Simulation summary

Within r2SCAN+rVV10, GaBi (gallium bismuthide) (P21/m) (remark: metallic, and in good metals electrons carry most of the heat) is found to have a bulk modulus divided by modulus of rigidity of 7.25, a longitudinal speed of sound of 2.61 km/s, a speed of sound (transverse waves) of 0.89 km/s, an average speed of sound of 1.01 km/s, a Debye characteristic temperature of 102 K and a lower limit of lattice thermal conductivity of 0.28 W/m·K.
Ga2Mg4Y (P42/mnm) was studied in r2SCAN meta-GGA (remark: metallic, and in good metals electrons carry most of the heat), where its bulk modulus divided by modulus of rigidity equals 2.05, its longitudinal speed of sound equals 4.99 km/s, its speed of sound (transverse waves) equals 2.71 km/s, its average speed of sound equals 3.02 km/s, its Debye characteristic temperature equals 324 K and its lower limit of lattice thermal conductivity equals 0.75 W/m·K.
Within r2SCAN meta-GGA, alpha-Mg2V2O7 (P21/c) is found to have a bulk modulus divided by modulus of rigidity of 1.80, a longitudinal speed of sound of 7.24 km/s, a speed of sound (transverse waves) of 4.09 km/s, an average speed of sound of 4.55 km/s, a Debye characteristic temperature of 596 K and a lower limit of lattice thermal conductivity of 1.7 W/m·K.
BiGaPd6 (P4/mmm) was studied in r2SCAN meta-GGA (remark: metallic, and in good metals electrons carry most of the heat), where its bulk modulus divided by modulus of rigidity equals 3.28, its longitudinal speed of sound equals 4.32 km/s, its speed of sound (transverse waves) equals 2.01 km/s, its average speed of sound equals 2.27 km/s, its Debye characteristic temperature equals 268 K and its lower limit of lattice thermal conductivity equals 0.73 W/m·K.
Within r2SCAN meta-GGA, InAlTeO6 (P-31c) is found to have a bulk modulus divided by modulus of rigidity of 1.92, a longitudinal speed of sound of 7.07 km/s, a speed of sound (transverse waves) of 3.92 km/s, an average speed of sound of 4.36 km/s, a Debye characteristic temperature of 583 K and a lower limit of lattice thermal conductivity of 1.7 W/m·K.
Cr3Rh4Ir (I4/mmm) was studied in r2SCAN meta-GGA (remark: metallic, and in good metals electrons carry most of the heat), where its bulk modulus divided by modulus of rigidity equals 1.52, its longitudinal speed of sound equals 5.91 km/s, its speed of sound (transverse waves) equals 3.50 km/s, its average speed of sound equals 3.88 km/s, its Debye characteristic temperature equals 483 K and its lower limit of lattice thermal conductivity equals 1.3 W/m·K.
Within r2SCAN meta-GGA, Hf2MoCo (P4/mmm) (remark: metallic, and in good metals electrons carry most of the heat) is found to have a bulk modulus divided by modulus of rigidity of 2.35, a longitudinal speed of sound of 4.42 km/s, a speed of sound (transverse waves) of 2.30 km/s, an average speed of sound of 2.57 km/s, a Debye characteristic temperature of 298 K and a lower limit of lattice thermal conductivity of 0.76 W/m·K.
Pt2Se3 (R-3m) was studied in r2SCAN+rVV10 (remark: metallic, and in good metals electrons carry most of the heat), where its bulk modulus divided by modulus of rigidity equals 1.72, its longitudinal speed of sound equals 3.20 km/s, its speed of sound (transverse waves) equals 1.83 km/s, its average speed of sound equals 2.03 km/s, its Debye characteristic temperature equals 222 K and its lower limit of lattice thermal conductivity equals 0.51 W/m·K.
Within r2SCAN meta-GGA, Zn4MgLa2Si3 (P-4m2) (remark: metallic, and in good metals electrons carry most of the heat) is found to have a bulk modulus divided by modulus of rigidity of 1.55, a longitudinal speed of sound of 5.19 km/s, a speed of sound (transverse waves) of 3.05 km/s, an average speed of sound of 3.39 km/s, a Debye characteristic temperature of 376 K and a lower limit of lattice thermal conductivity of 0.88 W/m·K.
Within r2SCAN meta-GGA, Zn13Mn (C2/m) (remark: metallic, and in good metals electrons carry most of the heat) is found to have a bulk modulus divided by modulus of rigidity of 2.54, a longitudinal speed of sound of 4.15 km/s, a speed of sound (transverse waves) of 2.11 km/s, an average speed of sound of 2.36 km/s, a Debye characteristic temperature of 289 K and a lower limit of lattice thermal conductivity of 0.79 W/m·K.
RuNi2AgO6 (R3) was studied in r2SCAN+U, where its bulk modulus divided by modulus of rigidity equals 2.50, its longitudinal speed of sound equals 6.31 km/s, its speed of sound (transverse waves) equals 3.22 km/s, its average speed of sound equals 3.61 km/s, its Debye characteristic temperature equals 488 K and its lower limit of lattice thermal conductivity equals 1.5 W/m·K.
BaSr2In6O12 (P-6) was studied in r2SCAN meta-GGA, where its bulk modulus divided by modulus of rigidity equals 2.21, its longitudinal speed of sound equals 5.75 km/s, its speed of sound (transverse waves) equals 3.06 km/s, its average speed of sound equals 3.42 km/s, its Debye characteristic temperature equals 426 K and its lower limit of lattice thermal conductivity equals 1.2 W/m·K.